Compound; Symmetry; Method; Remark; Result
orthorhombic ZrNb2Ti3Ge2Si; Amm2; PBEsol; -; "unit cell volume (Z = 2) 294.6 Å³; volume per atom 16.36 Å³"
NbTiSi4; F222; PBE; -; unit cell volume (Z = 4) 347.2 Å³
monoclinic W3GeSi5; Cm; PET-MAD-S 1.6 (machine-learned potential); -; unit cell volume (18 atoms) 245.0 Å³
Pt2AgIn; P4/mmm; r2SCAN; -; unit cell volume (Z = 1) 66.70 Å³
tetragonal ZrS2; P42/nmc; SevenNet-0+D3(BJ) (machine-learned potential); doubtful; "unit cell volume 120.3 Å³; number of formula units Z 2"
Sc8BiSbTe6; Immm; PBEsol; -; "unit cell volume 791.4 Å³; number of atoms in the cell 32"
orthorhombic HfSiO4; Cmmm; PBE; -; unit cell volume (Z = 2) 123.1 Å³
Cd2MgS3; P3m1; PET-OMAD-S (machine-learned potential); -; unit cell volume (6 atoms) 144.0 Å³
cubic MgNiCuIn; F-43m; r2SCAN; -; unit cell volume (Z = 4) 238.7 Å³
orthorhombic NaRuF4; Fdd2; r2SCAN; -; unit cell volume (48 atoms) 617.3 Å³
tetragonal MgVO2; I41/amd; r2SCANh; -; "unit cell volume 153.6 Å³; number of atoms in the cell 16"
tetragonal NaCrF6; P42/mcm; r2SCAN+U+rVV10; -; "unit cell volume 192.6 Å³; number of atoms in the cell 16; volume per atom 12.04 Å³"
RbGeO6I; P312; r2SCAN; -; "unit cell volume 141.2 Å³; number of atoms in the cell 9"
tetragonal Ba2ZnGa7; P-4m2; r2SCAN; -; unit cell volume (10 atoms) 221.5 Å³
orthorhombic HoTaO3; Ima2; r2SCAN; -; "unit cell volume (Z = 8) 498.0 Å³; volume per atom 12.45 Å³"
rhombohedral perovskite KNbO3; -; AM05; -; "unit cell volume (hexagonal axes) 198.4 Å³; number of atoms in the cell 15"